{"formula": "quartz-type BPO4", "sg": "P3_121", "case": "compare: structure", "xc": "RPBE against the same structure", "energy in RPBE above the lower structure in its try's report [meV per atom]": 53}
{"formula": "CsCl-type LiAg", "sg": "Pm-3m", "case": "compare: structure", "xc": "RPBE against the same structure", "energy in RPBE above the lower structure in its try's report [meV per atom]": -1}
{"formula": "B20 RhSi", "case": "compare: structure", "xc": "RPBE against the same structure", "energy in RPBE above the lower structure in its try's report [meV per atom]": 31}